Computed values

Formula; Space group; Functional; Volume of the unit cell [Å³]; Number of formula units Z; Volume per atom [Å³]
CaSc2O4; Pnma; r²SCAN; 328.4; 4; 11.73